Calculated properties

r²SCAN+rVV10 predicts that YAl3C3 (Pnma) has a unit cell volume of 348.9 Å³ and a number of atoms in the cell of 28.